Simulation summary

CdHg₃Te₄ (P4̄3m, No. 215) / PET-OMAD-S (machine-learned potential) / volume of the unit cell (8 atoms) 276.4 Å³
MgAg2SnTe4 (P-42m) / PET-MAD-S 1.6 (machine-learned potential) / unit cell volume 268.9 Å³ / number of formula units Z 1
Pt₂GeSi (Pmn2₁, No. 31) / GGA-PBEsol / unit cell volume 124.3 Å³ / number of atoms in the cell 8
Ca3WO6 (P21/c) / PET-OMATPES (a learned potential that was trained on r2SCAN), at its own relaxed structure and not DFT's / unit-cell volume 259.0 Å³ / number of formula units Z 2
Ag₂ZnO₂ (P4₁2₁2, No. 92) / r²SCAN / cell volume V 282.6 Å³ / number of atoms in the cell 20 / volume per atom 14.13 Å³
FeGa₂SnO₆ (P1, No. 1) / r2SCAN+U / unit cell volume (10 atoms) 106.1 Å³
trigonal Se (P3221) / r2SCAN+rVV10 / cell volume (3 atoms) 80.51 Å³
Na₂TaNbO₆ (Pmm2, No. 25) / GGA-PBEsol / unit cell volume 123.3 Å³ / number of formula units Z 1
RaTiF6 (R-3m) / GGA-PBEsol / conventional cell volume (hexagonal axes, Z = 3) 356.7 Å³
MgCd₃S₄ (P4̄3m, No. 215) / GGA-PBEsol / conventional cell volume 193.6 Å³ / number of formula units Z 1
TlLaTeSe (F4̄3m, No. 216) / r2SCAN+rVV10 / cell volume V (64 atoms) 2191 Å³ / volume per atom 34.24 Å³
Sc₃Co₂Pd (P4/mmm, No. 123) / r2SCAN+rVV10 / cell volume V 96.87 Å³ / number of atoms in the cell 6